Computed values

VFeIr2 (P4/mmm) by r²SCAN → maximum ρλ over the transport axes 10.1 ×10⁻¹⁶ Ω m², spin polarisation of the current -25 %